Computed values

PET-OMAD-S (machine-learned potential) run on CdCaC4N4S4 (C2) finished: volume of the conventional unit cell = 536.9 Å³, number of atoms in the cell = 28, volume per atom = 19.17 Å³
PBEsol run on Hg4SSeTe2 (C2/m) finished: volume of the conventional unit cell = 390.4 Å³, number of formula units Z = 2, volume per atom = 24.40 Å³
r2SCAN run on Co3Cu3O8 (Pmm2) finished: volume of the conventional unit cell (28 atoms) = 267.7 Å³
r2SCAN run on V3TaZn2O12 (P1) finished: volume of the conventional unit cell = 204.1 Å³, number of formula units Z = 1, volume per atom = 11.34 Å³
PBEsol+D3(BJ) run on Zn4TeSe3 (P-43m) finished: volume of the conventional unit cell = 183.1 Å³, number of formula units Z = 1
PBEsol run on diindium pentatelluride (I4/m) finished: volume of the conventional unit cell = 460.8 Å³, number of atoms in the cell = 14, volume per atom = 32.91 Å³
r2SCAN run on InMg5 (Amm2) finished: volume of the conventional unit cell = 271.1 Å³, number of formula units Z = 2
r2SCAN run on cubic NbBaO3 finished: volume of the conventional unit cell (Z = 1) = 68.90 Å³
PBEsol run on NbTaBaO6 (Pmc21) finished: volume of the conventional unit cell (18 atoms) = 246.1 Å³
PBEsol run on Ca2OBrI (C2/m) finished: volume of the conventional unit cell (Z = 4) = 548.3 Å³, volume per atom = 27.41 Å³
PBEsol run on Mo3NbCN3 (P3m1) finished: volume of the conventional unit cell (8 atoms) = 80.85 Å³
r2SCAN+rVV10 run on MgHg5Se2Te4 (P3m1) finished: volume of the conventional unit cell (Z = 1) = 390.7 Å³